First-principles data

## Cd₃ZnS₄ [Pm]
PET-MAD-S 1.6 (machine-learned potential) results
volume of the conventional unit cell: 190.3 Å³
number of formula units Z: 1
volume per atom: 23.79 Å³

## Ga5AlN5P [P3m1]
PET-OMAD-S (machine-learned potential) results
unit cell volume: 149.2 Å³
number of atoms in the cell: 12

## Ni₃Cu [R3̄m]
HSE06 results
remark: doubtful
unit cell volume (hexagonal axes): 136.7 Å³
number of atoms in the cell: 12
volume per atom: 11.39 Å³

## Ti₅WMn₄ [P4/mmm]
PBEsol results
volume of the conventional unit cell: 132.8 Å³
number of atoms in the cell: 10

## Na₂CdPb [F4̄3m]
r2SCAN results
cell volume V (16 atoms): 400.3 Å³
volume per atom: 25.02 Å³

## Ag₁₄InBi [P4/mmm]
r2SCAN results
volume of the conventional unit cell (Z = 1): 294.1 Å³
volume per atom: 18.38 Å³

## TiSiC₂ [R3m]
MACE-MPA-0 (machine-learned potential) results
cell volume (hexagonal axes): 141.4 Å³
number of atoms in the cell: 12

## C₁₂H₁₀BrN₃O₂S [P1̄]
r2SCAN+rVV10 results
cell volume (Z = 2): 632.8 Å³